BABF (space group P-62c), Be_B / hybrid DFT (HSE06) / (0/-1) thermodynamic transition level above the valence band edge: 1.43 eV / (0/-1) thermodynamic transition level below the conduction band edge: 6.87 eV